We ran r²SCAN on BaPtF [R-3m, no. 166] (600 K) and found that its median speed (heat carriers along the worst direction) is 1.4 km/s and its median lifetime (heat carriers along the worst direction) is 19 ps.
We ran r²SCAN on SrLa₂F₈ [Cm, no. 8] (remark: elastically unstable) and found that its elastic constant (C44) is 18.2 GPa, its elastic constant (C55) is 22.2 GPa, its elastic constant (C66) is 5.3 GPa, its elastic constant (C15) is 1.0 GPa, its elastic constant (C25) is 4.1 GPa and its elastic constant (C35) is -5.2 GPa.
When P-3m1 Sc2C(01-11) on F-43m CdTe(100) is calculated with r2SCAN+rVV10 (remark: this method failed a lab check: work of separation), the work of separation is 1.28 J/m².
When C₁₄H₁₇IO₃ [P-1, no. 2] is calculated with r2SCAN+rVV10, the energy above hull is 197 meV/atom, the cohesive energy is 4.69 eV/atom, the density is 1.76 g/cm³ and the formation energy with spin-orbit coupling is -0.185 eV/atom.
When Li_Cd in chalcopyrite CdSiAs₂ (in the growth regime where the defect forms most readily) is calculated with r2SCAN with HSE06 band edges, the formation energy with Fermi level in mid gap is 0.06 eV.
When NiTi2S4 [C2/m] is calculated with r²SCAN, the electrons per atom (filled shells, Ni 3d) is 8.7, the band centre from the Fermi level (filled shells, Ni 3d) is -2.38 eV, the electrons per atom (filled shells, Ti 3d) is 2.8, the band centre from the Fermi level (filled shells, Ti 3d) is -3.31 eV, the electrons per atom (filled shells, S 3p) is 4.6 and the band centre from the Fermi level (filled shells, S 3p) is -4.33 eV.
We ran r²SCAN on Pd₄Zn₃Si [I4/mmm, no. 139] and found that its energy of formation is -0.5 eV/atom.
We ran r²SCAN on Pm₂TbHoN₄ [P2/m, no. 10] (remark: 4f levels left out) and found that its calculated band gap is 0.2 eV.